Computed values

compound; functional; remark; result
a-Si0.6Al0.4O1.8 deposited on 1L-WSe2; r²SCAN with hybrid band edges; "a learned potential made the glass; this method failed its lab check"; "conduction band discontinuity ΔEc (positive if higher in Si0.6Al0.4O1.8) 1.745 eV; valence band discontinuity ΔEv (positive if higher in WSe2) 5.201 eV"
CsHgF3 (100) [Pm-3m] contacted by Ag (100) [Fm-3m]; r²SCAN+rVV10 with HSE06 band edges; this method failed a lab check: a barrier's change between two metals on one substrate; "Schottky barrier Φn -0.00523 eV; Schottky barrier Φp 2.34 eV"
Ni(001) on NaTaO3(001) (orthorhombic perovskite structure); r²SCAN+rVV10 with HSE06 band edges; -; Schottky barrier Φn 0.36 eV
BeO (11-20) [P6_3mc] contacted by Ti3Al (10-10) [P6_3/mmc]; r²SCAN+rVV10 with HSE06 band edges; this method failed a lab check: a barrier's change between two metals on one substrate; "Schottky barrier Φn 4.40 eV; Schottky barrier Φp 5.20 eV"
1L-arsenene supported on VN (100); r²SCAN+rVV10 with HSE06 band edges; this method failed a lab check: a barrier's change between two contacts, against spectra; "Schottky barrier Φn 0.376 eV; Schottky barrier Φp 1.729 eV"
NiAl deposited on AlAs (001); r²SCAN with HSE06 band edges; "this method failed a lab check: a barrier's change between two contacts on one III–V crystal; this method failed a lab check: a barrier's change between two nitrides or other such compounds on Si or Ge"; "Schottky barrier Φn 0.95 eV; Schottky barrier Φp 1.05 eV"
ScGa2 deposited on SiGe (001); r²SCAN with HSE06 band edges; this method failed its lab check; "Schottky barrier Φn 0.38 eV; Schottky barrier Φp 0.65 eV"
RuAl(110) on ZrO2(210) (polar orthorhombic hafnia structure); r²SCAN+rVV10 with HSE06 band edges; -; Schottky barrier Φn 2.06 eV
AgCl (111) [Fm-3m] contacted by PrH2 (111) [Fm-3m]; r²SCAN+rVV10 with HSE06 band edges; "this method failed a lab check: a barrier's change between two metals on one substrate; 4f levels left out"; "Schottky barrier Φn -0.15 eV; Schottky barrier Φp 2.51 eV"
Ca5Si3 deposited on Ge (111); r²SCAN with HSE06 band edges; -; "Schottky barrier Φn 0.56 eV; Schottky barrier Φp 0.09 eV"
1L-WSSe (Se side down) supported on TiS2; r²SCAN+rVV10 with HSE06 band edges; this method failed a lab check: a barrier's change between two contacts, against spectra; "Schottky barrier Φn 1.97 eV; Schottky barrier Φp -0.0380 eV"
Ni (001) on a WO3 (001) (monoclinic tungsten trioxide type) substrate; r²SCAN+rVV10 with HSE06 band edges; -; Schottky barrier Φn 0.251 eV
MoIr3 deposited on 3C-SiC (110); r²SCAN with HSE06 band edges; this method failed its lab check; "Schottky barrier Φn 0.63 eV; Schottky barrier Φp 1.59 eV"
P-6m2 WN(10-10) on C2/m SrBi2O4(100); r²SCAN+rVV10 with HSE06 band edges; this method failed a lab check: a barrier's change between two metals on one substrate; "Schottky barrier Φn 2.30 eV; Schottky barrier Φp 1.23 eV"
Pnnm CuSe2(010) on R-3c InF3(10-14), fit 2; r²SCAN+rVV10 with HSE06 band edges; this method failed a lab check: a barrier's change between two metals on one substrate; "Schottky barrier Φn 1.75 eV; Schottky barrier Φp 4.69 eV"
Fd-3m LiZn(111) on P21/c BaO2H2(001); r²SCAN+rVV10 with HSE06 band edges; this method failed a lab check: a barrier's change between two metals on one substrate; "Schottky barrier Φn 1.72 eV; Schottky barrier Φp 4.76 eV"
TiNi deposited on AlGaN2 (10-10); r²SCAN with HSE06 band edges; this method failed its lab check; "Schottky barrier Φn 1.80 eV; Schottky barrier Φp 2.38 eV"
VSn2 deposited on GaAs (110); r²SCAN with HSE06 band edges; this method failed its lab check; "Schottky barrier Φn 0.89 eV; Schottky barrier Φp 0.34 eV"
a-LaTaO4 deposited on Si; r²SCAN with hybrid band edges; "a learned potential made the glass; this method failed its lab check"; "conduction band discontinuity ΔEc (positive if higher in LaTaO4) 1.59 eV; valence band discontinuity ΔEv (positive if higher in Si) 3.091 eV"
ZnSe (110) [F-43m] contacted by Ta3Al2C (110) [P4_132]; r²SCAN+rVV10 with HSE06 band edges; this method failed a lab check: a barrier's change between two metals on one substrate; "Schottky barrier Φn 0.57 eV; Schottky barrier Φp 1.77 eV"
Pt2Si deposited on Ge (110); r²SCAN with HSE06 band edges; -; "Schottky barrier Φn 0.612 eV; Schottky barrier Φp 0.0407 eV"
RuGa deposited on AlN (0001); r²SCAN with HSE06 band edges; this method failed its lab check; "Schottky barrier Φn 2.50 eV; Schottky barrier Φp 3.11 eV"
SiC (110) [F-43m] contacted by Zr3AlN (001) [Cmcm]; r²SCAN+rVV10 with HSE06 band edges; this method failed a lab check: a barrier's change between two metals on one substrate; "Schottky barrier Φn 0.692 eV; Schottky barrier Φp 1.53 eV"
Hf2Ga3 deposited on GaN (000-1); r²SCAN with HSE06 band edges; this method failed its lab check; "Schottky barrier Φn 0.95 eV; Schottky barrier Φp 2.20 eV"
InP (110) [F-43m] contacted by TaNi3 (010) [Pmmn]; r²SCAN+rVV10 with HSE06 band edges; this method failed a lab check: a barrier's change between two metals on one substrate; "Schottky barrier Φn 0.44 eV; Schottky barrier Φp 0.94 eV"
Fm-3m Ag(100) on P42/mnm MgTa2O6(100); r²SCAN+rVV10 with HSE06 band edges; this method failed a lab check: a barrier's change between two metals on one substrate; "Schottky barrier Φn 0.276 eV; Schottky barrier Φp 4.17 eV"
Si3N4 (10-10) [P6_3/m] contacted by Tl (10-11) [P6_3/mmc]; r²SCAN+rVV10 with HSE06 band edges; this method failed a lab check: a barrier's change between two metals on one substrate; "Schottky barrier Φn 4.21 eV; Schottky barrier Φp 1.58 eV"
LaSn3 deposited on InAlP2 (001); r²SCAN with HSE06 band edges; this method failed its lab check; "Schottky barrier Φn 0.76 eV; Schottky barrier Φp 1.47 eV"
AgCuS (001) [Cmcm] contacted by AuSn (0001) [P6_3/mmc]; r²SCAN+rVV10 with HSE06 band edges; this method failed a lab check: a barrier's change between two metals on one substrate; "Schottky barrier Φn 0.855 eV; Schottky barrier Φp 0.273 eV"
LaZn4 deposited on ZnO (0001); r²SCAN with HSE06 band edges; this method failed its lab check; "Schottky barrier Φn -0.90 eV; Schottky barrier Φp 3.40 eV"
Pm-3n Nb3Ge(110) on P-3m1 Ba3MgNb2O9(11-20); r²SCAN+rVV10 with HSE06 band edges; this method failed a lab check: a barrier's change between two metals on one substrate; "Schottky barrier Φn 0.15 eV; Schottky barrier Φp 4.11 eV"
CuAu (101) on an AlN (10−10) (wurtzite type) substrate; r²SCAN+rVV10 with HSE06 band edges; -; Schottky barrier Φn 3.31 eV